Computed values

Formula & Space group & Theory & Result \\
\hline
Ba$_4$LaCrTi$_4$O$_{15}$ & Cmmm & r²SCAN+U & density 6.20 g/cm³ \\
Pd6Cu5Ga & Cmmm & r2SCAN & interband ε2 (3 eV) 9.6; interband ε2 (5 eV) 5.2 \\